Simulation summary

Na3Ir(NO2)6 (sodium hexanitroiridate(III)) (space group No. 166), hole transport / r²SCAN + SOC / S (300 K, doping 1e+18 cm⁻³) 716 μV/K / S (300 K, doping 1e+19 cm⁻³) 519 μV/K / S (300 K, doping 1e+20 cm⁻³) 325 μV/K / S (300 K, doping 1e+21 cm⁻³) 145 μV/K